Simulation summary

GeO5Sc2 [C2/c]
functional: DFT-r2SCAN
Fröhlich α (electrons): 2.62
binding energy of the electron polaron: 219 meV
electron effective mass including polaronic renormalisation: 2.0 m0
effective longitudinal optical phonon frequency: 80 meV

Ba2V4Te3O18 [C2/c]
functional: DFT-r2SCAN
Fröhlich α (electrons): 9.26
effective longitudinal optical phonon frequency: 53 meV

Sr2ZnSnO5 [Cmc21]
functional: DFT-r2SCAN
Fröhlich α (electrons): 1.83
binding energy of the electron polaron: 98 meV
electron effective mass including polaronic renormalisation: 0.47 m0
Fröhlich α (holes): 6.30
effective longitudinal optical phonon frequency: 53 meV

InO6ScTe [P-31c]
functional: DFT-r2SCAN
Fröhlich α (electrons): 1.49
binding energy of the electron polaron: 102 meV
electron effective mass including polaronic renormalisation: 0.49 m0
effective longitudinal optical phonon frequency: 67 meV

Ga2TeSeS [Cc]
functional: r²SCAN+rVV10 and r²SCAN
Fröhlich α (electrons): 0.764
binding energy of the electron polaron: 20 meV
electron effective mass including polaronic renormalisation: 0.46 m0
Fröhlich α (holes): 1.10
polaron binding energy E_p (holes): 30 meV
effective longitudinal optical phonon frequency: 26 meV

MgZn3O4 (magnesium zinc oxide) [Cm]
functional: DFT-r2SCAN
Fröhlich α (electrons): 0.946
binding energy of the electron polaron: 70 meV
electron effective mass including polaronic renormalisation: 0.30 m0
Fröhlich α (holes): 2.75
polaron binding energy E_p (holes): 208 meV
polaron mass for holes: 4.0 m0

Ba6Mg7F26 (barium magnesium fluoride) [Immm]
functional: DFT-r2SCAN
Fröhlich α (electrons): 4.78
binding energy of the electron polaron: 208 meV
electron effective mass including polaronic renormalisation: 1.8 m0
Fröhlich α (holes): 19.9
effective longitudinal optical phonon frequency: 40 meV

CaAl4O7 [C2/c]
functional: DFT-r2SCAN
Fröhlich α (electrons): 2.56
binding energy of the electron polaron: 169 meV
electron effective mass including polaronic renormalisation: 0.73 m0
Fröhlich α (holes): 6.85
effective longitudinal optical phonon frequency: 64 meV

LaEr3S6 [P21/m]
functional: DFT-r2SCAN
Fröhlich α (electrons): 1.57
binding energy of the electron polaron: 60 meV
electron effective mass including polaronic renormalisation: 0.95 m0
Fröhlich α (holes): 1.58
polaron binding energy E_p (holes): 60 meV
polaron mass for holes: 0.89 m0

C2H4N8O2Zn [C2/c]
functional: r²SCAN+rVV10 and r²SCAN
Fröhlich α (electrons): 6.31
effective longitudinal optical phonon frequency: 43 meV

Ta9VO25 (tantalum vanadium oxide) [I-4]
functional: DFT-r2SCAN
Fröhlich α (electrons): 5.61
effective longitudinal optical phonon frequency: 71 meV

paradamite (AsHO5Zn2)
functional: DFT-r2SCAN
Fröhlich α (electrons): 1.96
binding energy of the electron polaron: 108 meV
electron effective mass including polaronic renormalisation: 0.52 m0
Fröhlich α (holes): 6.08
effective longitudinal optical phonon frequency: 54 meV

CuMg30AlO32 (copper magnesium aluminum oxide) [P4/mmm]
functional: DFT-r2SCAN
Fröhlich α (electrons): 1.79
binding energy of the electron polaron: 158 meV
electron effective mass including polaronic renormalisation: 0.53 m0
effective longitudinal optical phonon frequency: 86 meV

La2YScSe6 (lanthanum yttrium scandium selenide) [P21/c]
functional: r²SCAN+rVV10 and r²SCAN
Fröhlich α (electrons): 2.01
binding energy of the electron polaron: 55 meV
electron effective mass including polaronic renormalisation: 1.6 m0
Fröhlich α (holes): 1.32
polaron binding energy E_p (holes): 36 meV
polaron mass for holes: 0.58 m0

Ba7Ti2Ta4O21 (barium titanium tantalum oxide) [R-3m]
functional: DFT-r2SCAN
Fröhlich α (electrons): 6.07
Fröhlich α (holes): 4.97
polaron binding energy E_p (holes): 326 meV
effective longitudinal optical phonon frequency: 62 meV

Mg2ZnTe3 (magnesium zinc telluride) [Cc]
functional: r²SCAN+rVV10 and r²SCAN
Fröhlich α (electrons): 0.452
binding energy of the electron polaron: 14 meV
electron effective mass including polaronic renormalisation: 0.19 m0
Fröhlich α (holes): 0.957
polaron binding energy E_p (holes): 30 meV
effective longitudinal optical phonon frequency: 31 meV